Ba<sub>2</sub>CaB<sub>6</sub>O<sub>12</sub> [#167], (10-14) facet, terminated by O (out of BaO), with Ba (out of BaO) and B beneath
functional: r²SCAN
γ<sub>surf</sub>: 0.63 J/m^2